{"formula": "Nb3N5", "sg": "Cmcm, No. 63", "xc": "the Wannier-Mott model (on r2SCAN's masses and permittivity)", "effective Bohr radius of the Mott-Wannier exciton [Å]": 25.6, "Eb (Wannier-Mott) [eV]": 0.025}
{"formula": "Hg3PCl3", "sg": "P-3m1, No. 164", "xc": "the Wannier-Mott model (on r2SCAN's masses and permittivity)", "effective Bohr radius of the Mott-Wannier exciton [Å]": 12.4, "Eb (Wannier-Mott) [eV]": 0.109}
{"formula": "beta-gallium(III) selenide", "xc": "the Wannier-Mott model (on r2SCAN's masses and permittivity)", "effective Bohr radius of the Mott-Wannier exciton [Å]": 25.8, "Eb (Wannier-Mott) [eV]": 0.042}